First-principles data

r2SCAN+rVV10 predicts that GaSe2 (P-1) (calculated at 600 K) has a median speed (heat carriers along the best direction) of 1.5 km/s and a median lifetime (heat carriers along the best direction) of 4.3 ps. r²SCAN predicts that PrP5 (P21/m) (calculated at 600 K) has a median speed (heat carriers along the best direction) of 2.1 km/s and a median lifetime (heat carriers along the best direction) of 7.0 ps. r²SCAN gives RhMnSrO6 (P312) (calculated at 600 K) a median speed (heat carriers along the best direction) of 2.2 km/s and a median lifetime (heat carriers along the best direction) of 2.7 ps. r²SCAN gives CrY3S6 (Pnnm) (calculated at 300 K) a median speed (heat carriers along the worst direction) of 2.0 km/s and a median lifetime (heat carriers along the worst direction) of 9.2 ps.